Simulation summary

Nb2MnSe4 [C2/m], spins ferromagnetic | HSE06 hybrid DFT | maximum site-projected spin moment 4.316 μ_B